Computed values

With r²SCAN+rVV10, we obtain for Sn$_7$Ba$_6$S$_{20}$ [C2/c, monoclinic] a total magnetic moment per formula unit of 0.00 μB.
With r2SCAN, we obtain for Ni$_4$Ca$_3$Ge$_4$ [I$\bar{4}$3m, cubic] a magnetic moment of 0.00 μB per formula unit.
With r2SCAN, we obtain for CoRh2Ir2 [Immm] a net magnetic moment of 0.00 μB/formula unit.
Calculations on ditantalum pentoxide (Ta$_2$O$_5$) [Pmmn, orthorhombic] with HSE06 yield a magnetic moment per formula unit of 0.00 μB.
Calculations on CuPbF6 [P-3] with WC (remark: doubtful) yield a magnetic moment of 0.37 μB per formula unit.
With r²SCAN+U, we obtain for K2CoVF6 [Fm-3m] a net magnetic moment of 6.0 μB per formula unit.
Calculations on Bi$_2$Cs$_3$Cl$_6$F$_3$ [P$\bar{3}$m1, trigonal] with HSE06 yield a net moment per formula unit of 0.00 μB.
With r²SCAN+rVV10, we obtain for Fe$_2$CuO$_2$F$_4$ [P2$_1$/c, monoclinic] a magnetic moment of 0.00 μB per formula unit.
With r2SCAN, we obtain for CoTaB [Pmmn, orthorhombic] a total spin moment of 0.00 μB/formula unit.
With r2SCAN, we obtain for pyrite-type platinum diarsenide a net moment of 0.00 μB/formula unit.
Calculations on beta-NaFeO2-type cadmium germanium nitride with r²SCAN+rVV10 yield a magnetic moment per formula unit of 0.00 μB.
Calculations on LaBa$_2$Te$_2$I$_3$ [Pbam, orthorhombic] with r2SCAN yield a net magnetic moment of 0.00 μB per formula unit.
Calculations on Al$_9$Ga$_6$RuSc$_{16}$ [Fm$\bar{3}$m, cubic] with r2SCAN yield a magnetic moment of 0.00 μB per formula unit.
With r2SCAN, we obtain for TaCuF$_6$ [P312, trigonal] a magnetic moment of 0.00 μB/formula unit.
With PBEsol, we obtain for TiVCo2Bi2 [P-4m2] (remark: another spin order may be lower) a magnetic moment of 1.00 μB/formula unit.
Calculations on CsCl-type CoHf with PBE+D3 (remark: in its own antiferromagnetic order) yield a net moment of 0.00 μB/formula unit.
With PBEsol, we obtain for ferrous selenate (FeSeO$_4$) [Cmcm, orthorhombic] (remark: not the ground state) a total spin moment per formula unit of 2.09 μB.
With r2SCAN, we obtain for IrFe$_2$ [Cmcm, orthorhombic] a total magnetic moment of 7.0 μB per formula unit.
With r2SCAN, we obtain for FeNb [R$\bar{3}$m, rhombohedral] a magnetic moment of 0.00 μB per formula unit.
Calculations on InBaSbO [Pmn2$_1$, orthorhombic] with r2SCAN yield a total spin moment of 0.00 μB per formula unit.
With r2SCAN, we obtain for Cu$_2$Te$_2$O$_5$Cl$_2$ [P$\bar{4}$, tetragonal] a net magnetic moment of 0.00 μB per formula unit.
Calculations on SnRuW [F$\bar{4}$3m, cubic] with r²SCAN+rVV10 yield a magnetic moment of 0.00 μB/formula unit.
Calculations on VAgCaO$_4$ [Imma, orthorhombic] with r²SCAN+U yield a total spin moment of 0.00 μB/formula unit.
Calculations on OsFrF$_6$ [R$\bar{3}$m, rhombohedral] with HSE06+SOC (remark: other calculations of this phase find no net moment) yield a net magnetic moment of 2.87 μB per formula unit.